Calculated properties

[DFT (PBEsol)] iron silicide (Fe5Si) (Cmmm, orthorhombic): total spin moment = 8.78 μB per formula unit
[r²SCAN+rVV10] CoPdNi4 (Cmmm) (remark: another spin order may be lower): total spin moment = 5.33 μB per formula unit
[DFT (PBEsol)] intermetallic NiPd2CuAu4 (P4/mmm, tetragonal) (remark: the magnetic order is undecided): total spin moment = 0.34 μB per formula unit
[r²SCAN+rVV10] silver rhodium sulfide (AgRhS2) (P6_3/mmc, hexagonal): total spin moment = 0.00 μB per formula unit